DFT results

We ran r²SCAN+D4 on rhombohedral BiI3 in R-3 and found that its magnetic moment per formula unit is 0.00 μB.
When Ba2Pt3Si5 in Ibam, orthorhombic is calculated with PBE, the total magnetic moment is 0.00 μB/formula unit.
When In4Se3 (tetraindium triselenide) in P-3m1, trigonal is calculated with r²SCAN+D4, the magnetic moment is 0.00 μB per formula unit.
We ran r²SCAN+rVV10 on Pb2TeSe in R-3m, rhombohedral and found that its magnetic moment is 0.00 μB per formula unit.
We ran r²SCAN+U on Na2AgFe3O6 in R-3m, rhombohedral (remark: the magnetic order is undecided) and found that its M_tot per f.u. is 0.00 μ_B.
We ran r²SCAN+rVV10 on Ce4B3C4 in P2/m, monoclinic and found that its M_tot per f.u. is 0.00 μ_B.
We ran r²SCAN on Cu2VO5 in C2/c, monoclinic (remark: the magnetic order is undecided) and found that its magnetic moment is 2.0 μB per formula unit.
We ran r²SCAN on Hf7Pd35Te12 in C2/m and found that its net moment per formula unit is 0.00 μB.
We ran r²SCAN on Gd2B4O9 in P-1, triclinic (remark: the magnetic order is undecided) and found that its net magnetic moment is 0.00 μB per formula unit.
We ran r²SCAN on Ba2TiO4 in I4/mmm and found that its net moment per formula unit is 0.00 μB.
We ran r²SCAN on Mn2Al5Cd7 in C2, monoclinic (remark: another spin order may be lower) and found that its total spin moment is 6.04 μB per formula unit.
When BaNb2V2O11 in R-3m, rhombohedral is calculated with r²SCAN, the total spin moment is 0.00 μB per formula unit.